Calculated properties

[DFT-r2SCAN] Si0.7Ga0.3O1.85–GaN interface (remark: a learned potential made the glass): dielectric film density = 2.716 g/cm³, gate dielectric optical permittivity ε_opt = 2.291
[DFT-HSE06] Tl3Bi2ScTe6 (C2/m): computed direct band gap = 1.34 eV, computed fundamental gap including spin–orbit effects = 0.24 eV, computed Eg^dir (with SOC) = 0.59 eV
[DFT-r2SCAN] Ru(Se2O5)(SeO4) (Cc, #9): second-order elastic constant C44 = 33.5 GPa, second-order elastic constant C55 = 36.0 GPa, second-order elastic constant C66 = 17.8 GPa, second-order elastic constant C15 = 1.2 GPa, second-order elastic constant C25 = -7.5 GPa, second-order elastic constant C35 = -0.8 GPa
[DFT-r2SCAN] Ti5Ga2As (Amm2, #38): shortest Ti–Ga bond length = 2.55 Å, shortest Ti–As bond length = 2.57 Å, Ti–Ti nearest-neighbor distance = 2.60 Å
[DFT-HSE06] zinc-blende GaSb (F-43m), Si on Sb's site next to a vacancy of Ga (remark: Si_Sb–v_Ga can rearrange into a lower defect; shallow levels aren't counted): max. stable charge state = -1 e, q_min (most negative stable charge) = -3 e
[DFT-r2SCAN] CaNi5 (Imma): principal component of the electric field gradient at the calcium site = 2.42 ×10²¹ V/m², η of the EFG at Ca = 0.00, magnitude of CQ(Ca) = 2.39 MHz, highest-frequency Ca NQR line = 0.512 MHz
[r2SCAN+rVV10] NaLiYCl5 (C2/c, #15): average QTAIM charge of Na = 0.91 e, average QTAIM charge of Li = 0.90 e, average QTAIM charge of Y = 2.20 e, average QTAIM charge of Cl = -0.80 e
[DFT-HSE06] BaCu4As2 (R-3m, #166), sulfur-for-arsenic substitution (SAs), 1 of 8 replaced: substitution energy = -0.15 eV